Simulation summary

[r2SCAN] cubic Na₃BiO₃ (space group I4̄3m): energy above hull = 0.0 meV/atom, cohesive energy = 3.57 eV/atom, density = 4.88 g/cm³, formation energy with spin-orbit coupling = -1.517 eV/atom
[r2SCAN] BaAl2Ge2 (space group Pnma): reflectance (450 nm) = 56 %, reflectance (550 nm) = 55 %, reflectance (633 nm) = 51 %, reflectance (650 nm) = 50 %
[r2SCAN] LiCuRuF6 (space group Pc): volume = 11.2 Å³ per atom
[r2SCAN] rhombohedral Ba₆Sr₈Ni (space group R3̄): largest spin moment within a sphere = 0.29 μB
[the RPA on formation and cohesion (on r2SCAN's orbitals)] NiAs-type nickel bismuthide: cohesive energy by the RPA = 3.44 eV per atom, formation energy by the RPA = -0.052 eV per atom [experiment: formation enthalpy -1.85 kcal/mol (298 K)]
[r2SCAN+rVV10 with HSE06 band edges] tetragonal Al₂SbAs (space group P4̄m2), Sb vacancy (remark: further charges may be stable): transition level above valence band (+1/-1) = 0.48 eV, transition level below conduction band (+1/-1) = 0.85 eV
[r2SCAN] cubic rubidium dodecahydro-closo-dodecaborate (space group Fm3̄), (331) surface, top layer H (out of BH), then H (out of BH₂), BH (out of B₂H), H (out of BH), B (out of BH), B (out of B₂H), B, RbH, BH (out of BH₂), BH, B (out of BH) and BH₂: outer atoms move out from slab middle (H) = -0.04 Å
[r2SCAN] tetragonal Ba₂IrO₄ (space group P4/mmm): Neel temperature = 51 K, mean field temperature = 99 K, Curie Weiss temperature = -112 K, magnon bandwidth = 18 meV, fastest magnon speed = 10 km/s, slowest magnon speed = 5.1 km/s [experiment: Ba2IrO4 (layered perovskite, I4/mmm): Néel temperature 240 K (approximate, high-pressure phase)]
[r2SCAN] Tl3MgCd2F9 (space group P-3m1): computed least direct gap with spin-orbit coupling = 4.33 eV
[r2SCAN+rVV10 with HSE06 band edges] monoclinic Tl₂HfSe₃ (space group P2₁/m), interstitial Tl, in the growth that favours it most (remark: further charges may be stable): formation energy with Fermi level at valence band top (charge +1) = 0.89 eV, formation energy with Fermi level at valence band top (charge 0) = 1.69 eV
[r2SCAN] orthorhombic Mg₂NiPdAs₂ (space group Ibam): colour CIELAB (L*) = 61, colour CIELAB (a*) = -5, colour CIELAB (b*) = -10, colour CIELAB (C*) = 11
[r2SCANh] monoclinic In₁₅AlSb₁₆ (space group Cm): computed band gap = 0.63 eV